DFT results

Crystal; Space group; Method; Density of states at the Fermi energy [per eV per atom]
BaSr₂Ga₄; Immm; r2SCAN meta-GGA; 0.75
Ti₁₁Sb₅; I422; r2SCAN meta-GGA; 0.90
Ba₂U₃S₈; C2/m; r2SCAN+rVV10; 0.31
CaAu₃; P6₃/mmc; r2SCAN meta-GGA; 0.34
RaHg₅; P6/mmm; r2SCAN meta-GGA; 0.35
V₂Rh₃Zn; P4/mmm; r2SCAN meta-GGA; 0.62
YCoGa; Pnma; r2SCAN meta-GGA; 0.59
Fe₃RhPt₁₂; P4/mmm; r2SCAN meta-GGA; 0.92
ScZrAg₆; Pmm2; r2SCAN meta-GGA; 0.53
TaCoAu₂; P4mm; r2SCAN meta-GGA; 0.59
Sr₃Pd₂Al₉; Immm; r2SCAN meta-GGA; 0.38
V3CrCo12; P4/mmm; r2SCAN meta-GGA; 0.70
TiFe2Al5; I4/mmm; r2SCAN meta-GGA; 0.47
SrMg₂Cu₉; P6₃/mmc; r2SCAN meta-GGA; 0.36
TaCoP; Pnma; r2SCAN meta-GGA; 0.43
Mo₂CoPt₈; C2/m; r2SCAN meta-GGA; 0.84
Ca₂YRh; Amm2; r2SCAN+rVV10; 0.58
Sc₅NiAl₄; P4/mmm; r2SCAN meta-GGA; 0.41
TaCrP; P4/nmm; r2SCAN meta-GGA; 0.39
Mg₂Ni₄Ga₃; Cmce; r2SCAN meta-GGA; 0.45
Mg₃Pd₂Cu; Cmmm; r2SCAN meta-GGA; 0.33
CaIrGaAl₃; Pmma; r2SCAN meta-GGA; 0.25
RhCuSi; P4/nmm; r2SCAN meta-GGA; 0.13
Ba₄Pd₃Zn; Pmm2; r2SCAN meta-GGA; 0.57
Ca₂AgZn₄Ge₃; P4̄m2; r2SCAN meta-GGA; 0.25
Sr₂AuZn₄Al₃; P4̄m2; r2SCAN meta-GGA; 0.51
Sr₅Au₂; C2/c; r2SCAN meta-GGA; 0.82
Co₅Pt₂; C2/m; r2SCAN meta-GGA; 0.79
RaCeMn₂O₅; P4/mmm; r2SCAN+U; 0.36
YCoAs₂; P4/nmm; r2SCAN meta-GGA; 0.53
Ti₂Ir₃Zn; P4/mmm; r2SCAN meta-GGA; 0.62
Mn₂CoB₂; Cmmm; r2SCAN meta-GGA; 0.34